Computed values

| Crystal | Space group | Method | Result |
|---|---|---|---|
| RuNiSi2 | P2_1, #4 | PBEsol | volume of the conventional unit cell 95.68 Å³; number of formula units Z 2 |
| Ti3MoCo2Si2Ge | Imm2, #44 | PBEsol | volume of the conventional unit cell 485.6 Å³; number of formula units Z 4 |
| SrP2 | P2_1/c, #14 | r2SCAN | volume of the conventional unit cell 440.1 Å³; number of formula units Z 6 |
| TaIrNi | P63/mmc | PBEsol | volume of the conventional unit cell 82.86 Å³; number of formula units Z 2 |
| 1T-stannic sulfide | - | PBE+D3(BJ) | volume of the conventional unit cell (3 atoms) 67.55 Å³ |
| Zn4SSe2Te | I-42m | r2SCAN | volume of the conventional unit cell 371.6 Å³; number of formula units Z 2 |
| tantalum tetratelluride | P4/mcc, #124 | r2SCAN | volume of the conventional unit cell 302.7 Å³; number of atoms in the cell 10; volume per atom 30.27 Å³ |
| beryllium dibromide | Ibam, #72 | BEEF-vdW | volume of the conventional unit cell (12 atoms) 363.6 Å³ |